DFT results

We ran DFT-HSE06 on ordered Hf0.5Zr0.5Mn2 in F-43m, no. 216 (+1% [110] uniaxial strain) and found that its mean density of states in a window of roughly ±0.2 eV centred on EF is 0.689 states/eV per atom, its spin polarization near the Fermi level is -38.78 % and its largest atomic spin magnetic moment is 3.833 μB.
When Bi2 La1 Pd1 in I4/mmm, no. 139 is calculated with r2SCAN+rVV10, the ratio of absorption cross-section to particle volume for a small sphere suspended in water at wavelengths of 400 to 700 nm is 18 μm²/μm³ and the ratio of absorption cross-section to particle volume for a small sphere suspended in water at wavelengths of 700 to 1350 nm is 6.4 μm²/μm³.
When Rb1 S3 Sn1 Y1 in Pnma, no. 62 is calculated with r2SCAN+rVV10, the EFG Vzz (Rb) is -4.64 ×10²¹ V/m², the EFG asymmetry (Rb) is 0.20, the magnitude of CQ(Rb) is 15.0 MHz, the highest NQR transition frequency for Rb is 7.54 MHz, the EFG Vzz (Y) is 2.21 ×10²¹ V/m² and the EFG asymmetry (Y) is 0.16.
When As1 Hg1 I1 Sr1 in R-3m, no. 166 is calculated with rVV10, the formation energy from the elements is -1.00 eV atom⁻¹.
When TiTaPt2 in Cmmm is calculated with DFT-r2SCAN, the first-neighbor distance r(Pt–Pt) is 2.80 Å and the minimum titanium–tantalum bond distance d_min is 2.80 Å.
When In4N2PSb in Cm is calculated with DFT-r2SCAN, the formation energy from the elements is 0.11 eV atom⁻¹.
We ran DFT-r2SCAN on Ga1 Mg2 in Cmcm, no. 63 and found that its interband imaginary permittivity ε″ at 3 eV is 7.3 and its interband imaginary permittivity ε″ at 5 eV is 1.3.
When Ba3 Ho1 O9 Ru2 in P63/mmc, no. 194 is calculated with DFT-r2SCAN, the minimum ruthenium–oxygen bond distance d_min is 1.93 Å, the minimum holmium–oxygen bond distance d_min is 2.20 Å and the minimum barium–oxygen bond distance d_min is 2.85 Å.
We ran r2SCAN+rVV10 on the 121Sb Mössbauer spectrum of La4SiSb2 in I-42d and found that its δIS (Sb, rel. to InSb) is 1.23 mm/s, its Sb quadrupole interaction eQV_zz is 2.81 mm/s, its EFG Vzz (Sb) is 6.40 ×10²¹ V/m² and its EFG asymmetry (Sb) is 0.98.
When ordered inverse spinel Mg2MnO4 (temp. 300 K) is calculated with r2SCAN+U, the median MFP of heat-carrying phonons is 130 nm, the median group velocity of heat-carrying phonons is 4.7 km/s and the median lifetime of heat-carrying phonons is 24 ps.
When Cd3HgS2Se2 in R3m (+1% biaxial strain in the (10-10) plane) is calculated with DFT-PBEsol, the wavenumber of the lowest-lying optical phonon at the Brillouin zone centre (negative if imaginary) is 24.11 cm⁻¹.
When In5 Mg2 Pd1 in Cmcm, no. 63 is calculated with DFT-r2SCAN, the reflectivity (450 nm) is 83 %, the reflectivity (550 nm) is 83 %, the reflectivity (633 nm) is 84 % and the reflectivity (650 nm) is 84 %.